First-principles data

compound & space group & functional & result \\
\hline
Ca4AuInN2 & Amm2 & r²SCAN & distance to the convex hull 30 meV atom⁻¹; cohesive energy (E_coh) 3.82 eV per atom; N(E_F) 0.22 per eV per atom; bare Sommerfeld coefficient 4.16 mJ/(mol K²); calculated density 4.95 g/cm³; ΔH_f (incl. SOC) -0.852 eV per atom \\
V7Ru & Im-3m & r²SCAN & distance to the convex hull 15 meV atom⁻¹; cohesive energy (E_coh) 5.06 eV per atom; N(E_F) 1.25 per eV per atom; bare Sommerfeld coefficient 23.60 mJ/(mol K²); calculated density 7.21 g/cm³ \\
SnGa₂Sc & P4/mmm & r²SCAN & distance to the convex hull 92 meV atom⁻¹; cohesive energy (E_coh) 3.62 eV per atom; N(E_F) 0.47 per eV per atom; bare Sommerfeld coefficient 4.40 mJ/(mol K²); calculated density 6.47 g/cm³; ΔH_f (incl. SOC) -0.376 eV per atom \\
Ir₄FeCa₂Si₃ & P-4m2 & r²SCAN & distance to the convex hull 0.0 meV atom⁻¹; cohesive energy (E_coh) 5.99 eV per atom; N(E_F) 0.32 per eV per atom; bare Sommerfeld coefficient 7.5 mJ/(mol K²); calculated density 9.79 g/cm³; ΔH_f (incl. SOC) -0.836 eV per atom \\
Ni₂La₃Ge₄ & C2/m & r²SCAN & distance to the convex hull 0.0 meV atom⁻¹; cohesive energy (E_coh) 4.92 eV per atom; N(E_F) 0.57 per eV per atom; bare Sommerfeld coefficient 12.15 mJ/(mol K²); calculated density 6.90 g/cm³ \\
Ag₂IrSc₃ & Cmmm & r²SCAN & distance to the convex hull 9 meV atom⁻¹; cohesive energy (E_coh) 4.72 eV per atom; N(E_F) 0.59 per eV per atom; bare Sommerfeld coefficient 8.40 mJ/(mol K²); calculated density 8.02 g/cm³; ΔH_f (incl. SOC) -0.564 eV per atom \\
Ni₃Ti & P6₃/mmc & r²SCAN & distance to the convex hull 15 meV atom⁻¹; cohesive energy (E_coh) 5.11 eV per atom; N(E_F) 0.28 per eV per atom; bare Sommerfeld coefficient 2.60 mJ/(mol K²); calculated density 8.16 g/cm³ \\
MgAu2Zn4 & P42/mnm & r²SCAN & distance to the convex hull 24 meV atom⁻¹; cohesive energy (E_coh) 2.32 eV per atom; N(E_F) 0.22 per eV per atom; bare Sommerfeld coefficient 3.71 mJ/(mol K²); calculated density 9.68 g/cm³; ΔH_f (incl. SOC) -0.272 eV per atom \\